Calculated properties

| Formula | Space group | Method | Result |
|---|---|---|---|
| cubic ordered HfGe0.25Sn0.75 | P-43m | r2SCAN meta-GGA | density ρ 7.193 g/cm³; average distance from each atom to its closest neighbor 2.705 Å; lattice parameter a 6.413 Å; mean bond length between the Hf site and its 4 nearest neighbours 2.780 Å |
| α-germanium(II) sulfide | - | optB86b-vdW | sliding energy barrier 8.65 meV/Å² |